First-principles data

When hexagonal NdPt2B (P6_222) is calculated with DFT (r2SCAN), the states at the Fermi level is 0.25 per eV per atom.
When tetragonal CrMnIr2 (P4/mmm) is calculated with DFT (r2SCAN), the states at the Fermi level is 0.76 per eV per atom.
When Sr2Ir2Ga3 (C2/m) is calculated with DFT (r2SCAN), the states at the Fermi level is 0.42 per eV per atom.
We ran r2SCAN+rVV10 on orthorhombic Hg3UBr6 (Pnnm) and found that its states at the Fermi level is 0.10 per eV per atom.
We ran DFT (r2SCAN) on rhombohedral ordered Mg1.5Zn3.5Pd (R-3m) and found that its states at the Fermi level is 0.33 per eV per atom.
We ran DFT (r2SCAN) on V14MoRu (P4/mmm) and found that its states at the Fermi level is 1.32 per eV per atom.
We ran DFT (r2SCAN) on Sc5Cu2Te (I4/mcm) and found that its states at the Fermi level is 0.42 per eV per atom.
When orthorhombic La3Zn11 (Immm) is calculated with DFT (r2SCAN), the states at the Fermi level is 0.49 per eV per atom.
When tetragonal La2Rh5Cu2In (P4/mbm) is calculated with DFT (r2SCAN), the states at the Fermi level is 0.77 per eV per atom.
When monoclinic Pt2SbS6 (C2/m) is calculated with r2SCAN+rVV10, the states at the Fermi level is 0.29 per eV per atom.
We ran r2SCAN+rVV10 on orthorhombic ZrAtBr2 (Ama2) and found that its states at the Fermi level is 0.11 per eV per atom.
When tetragonal SrPd4SbP2 (P4/mmm) is calculated with DFT (r2SCAN), the states at the Fermi level is 0.46 per eV per atom.
When cubic CoPtZn2 (Fm-3m) is calculated with DFT (r2SCAN), the states at the Fermi level is 0.27 per eV per atom.
We ran DFT (r2SCAN) on monoclinic Ba4Sr4Cu7CoO24 (Cm) and found that its states at the Fermi level is 0.52 per eV per atom.
When tetragonal SrPdSnGe2 (I4mm) is calculated with DFT (r2SCAN), the states at the Fermi level is 0.34 per eV per atom.
When rhombohedral CaPd4AlSn2 (R-3m) is calculated with DFT (r2SCAN), the states at the Fermi level is 0.38 per eV per atom.